| Compound | Symmetry | Functional | Unit cell volume (24 atoms) [Å³] |
|---|---|---|---|
| NiCo3Si8 | Cmmm | GGA-PBEsol | 301.5 |